DFT results

## α-quartz SiO2 (space group P3221), B on Si's site next to interstitial Cu
DFT-HSE06 results
remark: the host may rearrange around B_Si–Cu_i(-2)
metastable (−1/−2) defect level above the top of the valence band: 6.09 eV
metastable (−1/−2) defect level below the bottom of the conduction band: 1.69 eV